{"compound": "PbNi2F6", "space_group": "Fm-3m", "method": "r²SCAN+U", "volume of the conventional unit cell [Å³]": 493.2, "number of atoms in the cell": 36}
{"compound": "RuAsSe", "space_group": "P21/c", "method": "r²SCAN", "volume of the conventional unit cell [Å³]": 212.0, "number of formula units Z": 4}
{"compound": "Sn4GeC3", "space_group": "No. 215", "method": "PW91", "volume of the conventional unit cell (8 atoms) [Å³]": 156.5}
{"compound": "Ta3VSn4", "space_group": "No. 38", "method": "PBEsol", "volume of the conventional unit cell [Å³]": 340.5, "number of atoms in the cell": 16}
{"compound": "ScAlN2", "space_group": "P4/mmm", "method": "LDA", "volume of the conventional unit cell [Å³]": 38.91, "number of formula units Z": 1}
{"compound": "CdSiP2", "space_group": "I-42d", "method": "optB86b-vdW", "volume of the conventional unit cell (16 atoms) [Å³]": 340.8}
{"compound": "GaAlSb2", "space_group": "Pmn21", "method": "PBEsol", "volume of the conventional unit cell [Å³]": 230.6, "number of formula units Z": 2, "volume per atom [Å³]": 28.83}
{"compound": "TaMoN", "space_group": "P4/nmm", "method": "optB88-vdW", "volume of the conventional unit cell [Å³]": 75.16, "number of atoms in the cell": 6}